{"formula": "Nb3Se5Cl7", "sg": "P21/m", "xc": "optB88-vdW", "conventional cell volume [Å³]": 753.6, "number of atoms in the cell": 30}